Simulation summary

KO3Pd2 (R-3m, no. 166); HSE; complexity factor of the holes in HSE06: 2.8; hole mass in HSE06, in the lightest direction: 0.98 mₑ; least vertical distance from the holes' band to the next, near its edge, in HSE06: 0.23 eV; assured complexity factor of the holes in HSE06: 2.0; assured density-of-states mass of the holes in HSE06: 2.14 mₑ